formula; space group; case; method; remark; result
Mg4SnC2Sb; P-6m2, no. 187; -; PET-OMAD-S (machine-learned potential); -; lowest zone-centre optic mode frequency (negative when imaginary) 24.78 cm-1
Ti2MnFe; Fm-3m; -; r2SCAN; -; "log-log slope of magnetic moment versus volume 2.73; hydrostatic bulk modulus 58.0 GPa"
ScVC2; P6_3/mmc, no. 194; -; r2SCAN; -; "scandium 3d density of states at the Fermi energy per eV per scandium atom 0.32; vanadium 3d density of states at the Fermi energy per eV per vanadium atom 0.82; carbon 2p density of states at the Fermi energy per eV per carbon atom 0.058"
Ba2GaSnAs; P2_1/m, no. 11; calculated at 300 K; r²SCAN+rVV10; -; "third-order force as a percentage of the second-order force for classical thermal displacements 22; four-phonon scattering as a percentage of all scattering of heat-carrying phonons 9; wave-like tunneling share of κ_L in percent 4"
RbScGeBr6; P312, no. 149; -; DD-RSH-CAM; -; computed band gap 5.4 eV
Y4AgZn; P4/mmm, no. 123; -; r2SCAN; -; volume per atom 27 Å^3/atom
Y6RhS5; C2/m, no. 12; -; r2SCAN; -; "450 nm reflectance 32 %; 550 nm reflectance 34 %; 633 nm reflectance 49 %; 650 nm reflectance 50 %"
Ba4Ga3Si; Pmm2, no. 25; -; r2SCAN; -; ρλ along the worst axis 170 ×10⁻¹⁶ Ω m²
Ta2Pd9Te; P4/mmm; -; r2SCAN; -; formation energy from the elements -0.4 eV per atom
Ag16RhSn7Te8S16; P1; -; r²SCAN+rVV10; -; "ρ 5.61 g/cc; formation energy with respect to competing phases 104 meV atom⁻¹; cohesive energy E_c 3.34 eV per atom; electronic DOS g(E_F) 0.00 per eV per atom"
HgCd4Te5; R3m, no. 160; -; r²SCAN+rVV10; -; net magnetic moment μ 0.0 Bohr magnetons per atom
K2MgNp3O12; P-1, no. 2; -; r²SCAN+U; -; "E_hull 89 meV atom⁻¹; ρ 5.26 g/cc"
In2SeS2; P-3m1; -; r²SCAN+rVV10 shifted to the HSE06 gap; -; "computed excess of the optical onset over the energy gap 0.44 eV; direct optical absorption onset E_onset at 10 μm⁻¹ 2.85 eV; α_direct at λ = 589 nm 5.5 per μm; η_max of an ideal 0.5 μm thick solar cell (direct transitions only) 20.0 %"
AgCuZnSiTe4; I-4, no. 82; -; r²SCAN+SOC; The undoped crystal's own electrons and holes change the coefficient by 10 μV/K or more up to 10¹⁹ per cm³ at 600 K and up to 10¹⁹ at 900 K, and the second set's often at heavier doping and lower temperature too. Those values, of which some even have their sign reversed, hang on the gap, and on giving electrons and holes the same relaxation time. r2SCAN usually makes a gap too narrow. HSE06 gives these bands a gap of 0.79 eV; "intrinsic conductivity normalised by the relaxation time τ at 300 K 0.0018 ×10¹⁸ per Ω m s; intrinsic conductivity normalised by the relaxation time τ at 600 K 0.14 ×10¹⁸ per Ω m s; intrinsic conductivity normalised by the relaxation time τ at 900 K 0.82 ×10¹⁸ per Ω m s"
Cr2MnAuN; Pmm2; -; r2SCAN; -; "mean Cr Bader volume 10.5 Å³; mean Mn Bader volume 10.5 Å³; mean Au Bader volume 23.6 Å³; mean N Bader volume 10.0 Å³"
La2ZnBi4; P-4m2, no. 115; -; r²SCAN+rVV10; -; "EFG tensor eigenvalue V_zz for La -3.29 ×10²¹ V/m²; EFG asymmetry (La) 0.74; unsigned quadrupole coupling constant (QCC) of La 16.4 MHz; highest-frequency La NQR line 3.30 MHz; EFG tensor eigenvalue V_zz for Zn 1.45 ×10²¹ V/m²; EFG asymmetry (Zn) 0.00"